Computed values

Ti$_5$VC$_6$ (C2/m), P$_{i}$ center
functional: r2SCAN
remark: with one C atom pushed out of its site
interstitial phosphorus binding energy: -3.78 eV
relaxation volume Ω$_{rel}$ of an interstitial phosphorus atom: 17.2 Å3